Formula  Space group  Functional  Result
InSiTe3  P-31m, #162  r2SCAN+rVV10  interlayer sliding barrier 1.91 meV/Å^2
Nb4Mo10P7S14  P321, #150  r2SCAN+rVV10  interlayer sliding barrier 0.35 meV/Å^2; interlayer slip barrier (harder-to-shear interface if there are two) 1.17 meV/Å^2
BiTe2  C2/m, #12  r2SCAN+rVV10  interlayer sliding barrier 1.64 meV/Å^2; interlayer slip barrier (harder-to-shear interface if there are two) 1.64 meV/Å^2